Calculated properties

At the r2SCAN level, F7 H1 K3 Nb1 O1 (C2/c, no. 15) (remark: has imaginary modes) shows a minimum phonon frequency (negative if imaginary) of -47 1/cm, an ω_max of 1710 1/cm and a highest zone-centre LO frequency of 1710 1/cm. According to r²SCAN+U, Fe3Sb4O6F6 (R3m) (remark: has imaginary modes) has a minimum phonon frequency (negative if imaginary) of -448 1/cm, an ω_max of 773 1/cm and a highest zone-centre LO frequency of 773 1/cm. At the r2SCAN level, Mn1 S2 Sr1 (P21/c, no. 14) (remark: has imaginary modes) shows a minimum phonon frequency (negative if imaginary) of -17 1/cm, an ω_max of 401 1/cm and a highest zone-centre LO frequency of 401 1/cm. According to r²SCAN+U, Ni1 O9 Sr3 Ta2 (P-3m1, no. 164) (remark: has imaginary modes) has a minimum phonon frequency (negative if imaginary) of -131 1/cm and an ω_max of 886 1/cm. At the r2SCAN level, Bi1 Cl2 Cu1 S1 (Cmcm, no. 63) (remark: has imaginary modes) shows a minimum phonon frequency (negative if imaginary) of -44 1/cm and an ω_max of 315 1/cm. At the r2SCAN level, YCuW2O8 (P-1) (remark: has imaginary modes) shows a minimum phonon frequency (negative if imaginary) of -18 1/cm, an ω_max of 923 1/cm and a highest zone-centre LO frequency of 917 1/cm. At the r²SCAN+rVV10 level, Mo2 S6 W1 (P3m1, no. 156) (remark: has imaginary modes) shows a minimum phonon frequency (negative if imaginary) of -11 1/cm and an ω_max of 473 1/cm. According to r2SCAN, BaSn(AsO4)2 (C2/m) (remark: has imaginary modes) has a minimum phonon frequency (negative if imaginary) of -27 1/cm, an ω_max of 950 1/cm and a highest zone-centre LO frequency of 950 1/cm. According to r²SCAN+rVV10, Ba2 Ca2 S1 Sb2 (I4/mmm, no. 139) (remark: has imaginary modes) has a minimum phonon frequency (negative if imaginary) of -46 1/cm, an ω_max of 406 1/cm and a highest zone-centre LO frequency of 406 1/cm. At the r²SCAN+U level, O5 Ta1 W1 (C2/c, no. 15) (remark: has imaginary modes) shows a minimum phonon frequency (negative if imaginary) of -79 1/cm and an ω_max of 1003 1/cm. According to r2SCAN, CuMg7O8 (P4/mmm) (remark: has imaginary modes) has a minimum phonon frequency (negative if imaginary) of -520 1/cm. At the r2SCAN level, Al1 La2 O6 Rh1 (Fm-3m, no. 225) (remark: has imaginary modes) shows a minimum phonon frequency (negative if imaginary) of -212 1/cm and an ω_max of 825 1/cm. At the r2SCAN level, O3 Si1 Zn1 (Ibam, no. 72) (remark: has imaginary modes) shows a minimum phonon frequency (negative if imaginary) of -19 1/cm, an ω_max of 1142 1/cm and a highest zone-centre LO frequency of 1142 1/cm. At the r2SCAN level, Ba2ZnReO6 (Fm-3m) (remark: has imaginary modes) shows a minimum phonon frequency (negative if imaginary) of -427 1/cm. According to r2SCAN, Ba1 F6 Sn2 (C2/c, no. 15) (remark: has imaginary modes) has a minimum phonon frequency (negative if imaginary) of -21 1/cm, an ω_max of 502 1/cm and a highest zone-centre LO frequency of 495 1/cm. At the r2SCAN level, Ba3IrO6 (Fm-3m) (remark: has imaginary modes) shows a minimum phonon frequency (negative if imaginary) of -147 1/cm and an ω_max of 777 1/cm. At the r2SCAN level, Cu1 S2 Sc1 Sr1 Te1 (Cmcm, no. 63) (remark: has imaginary modes) shows a minimum phonon frequency (negative if imaginary) of -25 1/cm, an ω_max of 322 1/cm and a highest zone-centre LO frequency of 322 1/cm. At the r²SCAN+U level, MgCrO(PO4) (C2/c) (remark: has imaginary modes) shows a minimum phonon frequency (negative if imaginary) of -89 1/cm, an ω_max of 1136 1/cm and a highest zone-centre LO frequency of 1136 1/cm. According to r2SCAN, Fe1 Pt2 (I4/mmm, no. 139) (remark: has imaginary modes) has a minimum phonon frequency (negative if imaginary) of -41 1/cm and an ω_max of 264 1/cm. At the r2SCAN level, Ca2 F8 Ru1 (C2/m, no. 12) (remark: has imaginary modes) shows a minimum phonon frequency (negative if imaginary) of -43 1/cm, an ω_max of 722 1/cm and a highest zone-centre LO frequency of 722 1/cm. According to r2SCAN, Ag3 F7 Mg2 (I4/mmm, no. 139) (remark: has imaginary modes) has a minimum phonon frequency (negative if imaginary) of -108 1/cm, an ω_max of 600 1/cm and a highest zone-centre LO frequency of 600 1/cm. At the r2SCAN level, Ag1 Ca1 Ge2 O6 (C2/c, no. 15) (remark: has imaginary modes) shows a minimum phonon frequency (negative if imaginary) of -46 1/cm, an ω_max of 868 1/cm and a highest zone-centre LO frequency of 868 1/cm. At the r²SCAN+rVV10 level, Ba1 O2 Y2 (I4/mmm, no. 139) (remark: has imaginary modes) shows a minimum phonon frequency (negative if imaginary) of -25 1/cm.